First-principles data

When Ru3Ge7 (Im-3m) is calculated with r²SCAN, the plasma energy is 3.09 eV, the rms band velocity at the Fermi level is 3.86 ×10⁵ m/s and the product of electrical resistivity ρ and carrier mean free path λ is 22.0 ×10⁻¹⁶ Ω m². When MnNiRhGa (F-43m) is calculated with r²SCAN, the plasma energy is 5.63 eV, the rms band velocity at the Fermi level is 7.65 ×10⁵ m/s, the product of electrical resistivity ρ and carrier mean free path λ is 12.8 ×10⁻¹⁶ Ω m² and the current spin polarization is 89 %. We ran r²SCAN on Sc2Pt4Si3 (Cmce) and found that its plasma energy is 2.90 eV, its rms band velocity at the Fermi level is 4.10 ×10⁵ m/s, its product of electrical resistivity ρ and carrier mean free path λ is 26.1 ×10⁻¹⁶ Ω m², its minimum plasma energy ħω_p is 2.82 eV, its plasma frequency along the direction where it is highest is 2.94 eV and its product of bulk resistivity and mean free path (ρ0λ) along the optimal axis is 25.8 ×10⁻¹⁶ Ω m². When Au₅GaSn₄ (P1) is calculated with r²SCAN, the plasma energy is 5.76 eV, the rms band velocity at the Fermi level is 8.72 ×10⁵ m/s, the product of electrical resistivity ρ and carrier mean free path λ is 13.9 ×10⁻¹⁶ Ω m², the minimum plasma energy ħω_p is 5.11 eV, the plasma frequency along the direction where it is highest is 6.62 eV and the product of bulk resistivity and mean free path (ρ0λ) along the optimal axis is 10.8 ×10⁻¹⁶ Ω m². We ran r²SCAN on Sr2BiPoO6 (P21/c) and found that its plasma energy is 2.95 eV, its rms band velocity at the Fermi level is 5.87 ×10⁵ m/s, its product of electrical resistivity ρ and carrier mean free path λ is 33.8 ×10⁻¹⁶ Ω m², its minimum plasma energy ħω_p is 2.86 eV, its plasma frequency along the direction where it is highest is 3.00 eV and its product of bulk resistivity and mean free path (ρ0λ) along the optimal axis is 32.5 ×10⁻¹⁶ Ω m². We ran r²SCAN on Gd₂AgAl₃ (R-3m) and found that its plasma energy is 3.30 eV, its rms band velocity at the Fermi level is 4.16 ×10⁵ m/s, its product of electrical resistivity ρ and carrier mean free path λ is 20.3 ×10⁻¹⁶ Ω m², its minimum plasma energy ħω_p is 2.86 eV, its plasma frequency along the direction where it is highest is 3.49 eV and its product of bulk resistivity and mean free path (ρ0λ) along the optimal axis is 18.6 ×10⁻¹⁶ Ω m². When NaPd3O4 (Pm-3n) is calculated with r²SCAN, the plasma energy is 2.96 eV, the rms band velocity at the Fermi level is 3.52 ×10⁵ m/s and the product of electrical resistivity ρ and carrier mean free path λ is 21.0 ×10⁻¹⁶ Ω m². We ran r²SCAN on LaScS₂ (R3m) and found that its plasma energy is 2.42 eV, its rms band velocity at the Fermi level is 4.21 ×10⁵ m/s, its product of electrical resistivity ρ and carrier mean free path λ is 36.9 ×10⁻¹⁶ Ω m², its minimum plasma energy ħω_p is 1.82 eV, its plasma frequency along the direction where it is highest is 2.67 eV and its product of bulk resistivity and mean free path (ρ0λ) along the optimal axis is 31.4 ×10⁻¹⁶ Ω m². We ran r²SCAN+rVV10 on Y₆As₂PTe₃ (C2/m) and found that its plasma energy is 3.21 eV, its rms band velocity at the Fermi level is 5.32 ×10⁵ m/s, its product of electrical resistivity ρ and carrier mean free path λ is 26.9 ×10⁻¹⁶ Ω m², its minimum plasma energy ħω_p is 2.38 eV, its plasma frequency along the direction where it is highest is 3.72 eV and its product of bulk resistivity and mean free path (ρ0λ) along the optimal axis is 20.5 ×10⁻¹⁶ Ω m². We ran r²SCAN on Y₂Pd₄InGe₃ (P-4m2) and found that its plasma energy is 4.91 eV, its rms band velocity at the Fermi level is 6.01 ×10⁵ m/s, its product of electrical resistivity ρ and carrier mean free path λ is 12.8 ×10⁻¹⁶ Ω m², its minimum plasma energy ħω_p is 4.58 eV, its plasma frequency along the direction where it is highest is 5.07 eV and its product of bulk resistivity and mean free path (ρ0λ) along the optimal axis is 11.7 ×10⁻¹⁶ Ω m². When Zr₃Si (I4/mmm) is calculated with r²SCAN, the plasma energy is 4.16 eV, the rms band velocity at the Fermi level is 4.09 ×10⁵ m/s, the product of electrical resistivity ρ and carrier mean free path λ is 12.9 ×10⁻¹⁶ Ω m², the minimum plasma energy ħω_p is 3.51 eV, the plasma frequency along the direction where it is highest is 4.45 eV and the product of bulk resistivity and mean free path (ρ0λ) along the optimal axis is 11.6 ×10⁻¹⁶ Ω m². We ran r²SCAN on Y2Co (C2/m) and found that its plasma energy is 1.96 eV, its rms band velocity at the Fermi level is 2.29 ×10⁵ m/s, its product of electrical resistivity ρ and carrier mean free path λ is 31.5 ×10⁻¹⁶ Ω m², its minimum plasma energy ħω_p is 1.72 eV, its plasma frequency along the direction where it is highest is 2.38 eV and its product of bulk resistivity and mean free path (ρ0λ) along the optimal axis is 23.7 ×10⁻¹⁶ Ω m². We ran r²SCAN on Y₂Rh₅InAl₂ (P4/mbm) and found that its plasma energy is 3.56 eV, its rms band velocity at the Fermi level is 4.51 ×10⁵ m/s, its product of electrical resistivity ρ and carrier mean free path λ is 18.4 ×10⁻¹⁶ Ω m², its minimum plasma energy ħω_p is 2.48 eV, its plasma frequency along the direction where it is highest is 5.07 eV and its product of bulk resistivity and mean free path (ρ0λ) along the optimal axis is 9.79 ×10⁻¹⁶ Ω m². We ran r²SCAN on CaZn₅Al₂ (Immm) and found that its plasma energy is 5.80 eV, its rms band velocity at the Fermi level is 9.46 ×10⁵ m/s, its product of electrical resistivity ρ and carrier mean free path λ is 14.5 ×10⁻¹⁶ Ω m², its minimum plasma energy ħω_p is 5.01 eV, its plasma frequency along the direction where it is highest is 6.55 eV and its product of bulk resistivity and mean free path (ρ0λ) along the optimal axis is 12.3 ×10⁻¹⁶ Ω m². We ran r²SCAN on Rh₂AuGa (P4/mmm) and found that its plasma energy is 5.73 eV, its rms band velocity at the Fermi level is 5.20 ×10⁵ m/s, its product of electrical resistivity ρ and carrier mean free path λ is 8.40 ×10⁻¹⁶ Ω m², its minimum plasma energy ħω_p is 4.47 eV, its plasma frequency along the direction where it is highest is 6.27 eV and its product of bulk resistivity and mean free path (ρ0λ) along the optimal axis is 6.96 ×10⁻¹⁶ Ω m². We ran r²SCAN on ScAlGe (Pnma) and found that its plasma energy is 2.96 eV, its rms band velocity at the Fermi level is 4.31 ×10⁵ m/s, its product of electrical resistivity ρ and carrier mean free path λ is 27.7 ×10⁻¹⁶ Ω m², its minimum plasma energy ħω_p is 2.31 eV, its plasma frequency along the direction where it is highest is 3.53 eV and its product of bulk resistivity and mean free path (ρ0λ) along the optimal axis is 22.2 ×10⁻¹⁶ Ω m². We ran r²SCAN+rVV10 on La₄SnPTe₂ (P2/m) and found that its plasma energy is 2.99 eV, its rms band velocity at the Fermi level is 5.94 ×10⁵ m/s, its product of electrical resistivity ρ and carrier mean free path λ is 32.8 ×10⁻¹⁶ Ω m², its minimum plasma energy ħω_p is 2.84 eV, its plasma frequency along the direction where it is highest is 3.07 eV and its product of bulk resistivity and mean free path (ρ0λ) along the optimal axis is 31.0 ×10⁻¹⁶ Ω m². When Sc₅Co₄Pt (P4/mmm) is calculated with r²SCAN, the plasma energy is 4.54 eV, the rms band velocity at the Fermi level is 5.98 ×10⁵ m/s, the product of electrical resistivity ρ and carrier mean free path λ is 15.9 ×10⁻¹⁶ Ω m², the minimum plasma energy ħω_p is 4.20 eV, the plasma frequency along the direction where it is highest is 4.69 eV and the product of bulk resistivity and mean free path (ρ0λ) along the optimal axis is 14.7 ×10⁻¹⁶ Ω m². When Sr₄MnPdO₈ (Cmmm) is calculated with r²SCAN+U, the plasma energy is 1.14 eV, the rms band velocity at the Fermi level is 2.26 ×10⁵ m/s, the product of electrical resistivity ρ and carrier mean free path λ is 136 ×10⁻¹⁶ Ω m², the minimum plasma energy ħω_p is 0.37 eV, the plasma frequency along the direction where it is highest is 1.38 eV and the product of bulk resistivity and mean free path (ρ0λ) along the optimal axis is 105 ×10⁻¹⁶ Ω m². We ran r²SCAN on Ba₆Sr₂Ir (Immm) and found that its plasma energy is 1.95 eV, its rms band velocity at the Fermi level is 3.30 ×10⁵ m/s, its minimum plasma energy ħω_p is 1.85 eV and its plasma frequency along the direction where it is highest is 2.08 eV. We ran r²SCAN on Sc₃Pd₂Si₄ (C2/m) and found that its plasma energy is 3.04 eV, its rms band velocity at the Fermi level is 4.25 ×10⁵ m/s, its product of electrical resistivity ρ and carrier mean free path λ is 24.0 ×10⁻¹⁶ Ω m², its minimum plasma energy ħω_p is 2.14 eV, its plasma frequency along the direction where it is highest is 3.52 eV and its product of bulk resistivity and mean free path (ρ0λ) along the optimal axis is 18.4 ×10⁻¹⁶ Ω m². We ran r²SCAN on PdInIrO₆ (P-31c) and found that its plasma energy is 0.41 eV, its rms band velocity at the Fermi level is 0.59 ×10⁵ m/s, its product of electrical resistivity ρ and carrier mean free path λ is 209 ×10⁻¹⁶ Ω m², its minimum plasma energy ħω_p is 0.10 eV, its plasma frequency along the direction where it is highest is 0.49 eV and its product of bulk resistivity and mean free path (ρ0λ) along the optimal axis is 146 ×10⁻¹⁶ Ω m². When Ca2ZnAl6 (C2/m) is calculated with r²SCAN, the plasma energy is 4.73 eV, the rms band velocity at the Fermi level is 7.31 ×10⁵ m/s, the product of electrical resistivity ρ and carrier mean free path λ is 17.0 ×10⁻¹⁶ Ω m², the minimum plasma energy ħω_p is 4.06 eV, the plasma frequency along the direction where it is highest is 5.43 eV and the product of bulk resistivity and mean free path (ρ0λ) along the optimal axis is 13.6 ×10⁻¹⁶ Ω m². When La₃Cu₃Zn₈ (Immm) is calculated with r²SCAN, the plasma energy is 3.51 eV, the rms band velocity at the Fermi level is 4.06 ×10⁵ m/s, the product of electrical resistivity ρ and carrier mean free path λ is 17.4 ×10⁻¹⁶ Ω m², the minimum plasma energy ħω_p is 2.84 eV, the plasma frequency along the direction where it is highest is 4.26 eV and the product of bulk resistivity and mean free path (ρ0λ) along the optimal axis is 12.1 ×10⁻¹⁶ Ω m².